formula & space group & case & functional & calculated band gap [eV] \\
\hline
C18H4Cl4As4S4 & P-1 & at 1 GPa & HSE06+D3(BJ) & 1.53 \\